Calculated properties

According to DFT-r2SCAN, YLa₃O₆ (R3̄) has a highest polar longitudinal frequency of 566 cm-1.

At the DFT-r2SCAN level, V₄SrK₂O₁₂ (P4/nbm) shows a highest polar longitudinal frequency of 1023 cm-1.

According to r²SCAN and r²SCAN+rVV10, Sn₃SrS₄ (Pm) has a highest polar longitudinal frequency of 313 cm-1.

At the r²SCAN and PBEsol+U level, VScMgS₄ (Imma) shows a highest polar longitudinal frequency of 410 cm-1.

At the r²SCAN+U and HSE06 level, VScO₃ (R3̄) shows a highest polar longitudinal frequency of 729 cm-1.

According to DFT-r2SCAN, ordered Ba₀.₅Ca₁.₅Si₅O₃N₆ (P1) has a highest polar longitudinal frequency of 1235 cm-1.

At the DFT-r2SCAN level, LiBaPO4 (P31c) shows a highest polar longitudinal frequency of 1112 cm-1.

At the r²SCAN and r²SCAN+rVV10 level, ordered Mg₀.₅Cd₀.₅Se (I4̄2d) shows a highest polar longitudinal frequency of 317 cm-1.

According to r²SCAN and r²SCAN+rVV10, InBaAsO (Pmc2₁) has a highest polar longitudinal frequency of 517 cm-1.

At the r²SCAN and r²SCAN+rVV10 level, SeF (P1) shows a highest polar longitudinal frequency of 687 cm-1.

According to r²SCAN+U and HSE06, VSnZnF₆ (P3̄1c) has a highest polar longitudinal frequency of 481 cm-1.

At the r²SCAN+U and HSE06 level, CaCrB3O7 (Cmme) shows a highest polar longitudinal frequency of 1386 cm-1.

According to r²SCAN and r²SCAN+rVV10, bismuth oxyselenide (C2/c) has a highest polar longitudinal frequency of 539 cm-1.

At the r²SCAN+U and HSE06 level, InFe₂BiO₆ (R3) shows a highest polar longitudinal frequency of 657 cm-1.

At the DFT-r2SCAN level, BaMg₂As₂O₈ (R3̄) shows a highest polar longitudinal frequency of 914 cm-1.

According to DFT-r2SCAN, CaB2S4 (Cccm) has a highest polar longitudinal frequency of 733 cm-1.

At the r²SCAN+rVV10 and HSE06 level, cupric thiocyanate (P1̄) shows a highest polar longitudinal frequency of 2204 cm-1.

At the r²SCAN and HSE06 level, Mn₂Ca₁₁N₁₀ (Cm) shows a highest polar longitudinal frequency of 886 cm-1.

At the r²SCAN and r²SCAN+rVV10 level, RbYS2 (R-3m) shows a highest polar longitudinal frequency of 318 cm-1.

At the r²SCAN and HSE06 level, BaRuO4 (P21/c) shows a highest polar longitudinal frequency of 867 cm-1.

According to DFT-r2SCAN, platinum pyrophosphate (P2₁/c) has a highest polar longitudinal frequency of 1185 cm-1.

At the r²SCAN+U and HSE06 level, inverse spinel NFO (Imma) shows a highest polar longitudinal frequency of 707 cm-1.

At the DFT-r2SCAN level, AlBiTeO₆ (P3̄1c) shows a highest polar longitudinal frequency of 756 cm-1.

According to PBEsol+U, RhLa₂CaO₆ (P2₁/c) has a highest polar longitudinal frequency of 638 cm-1.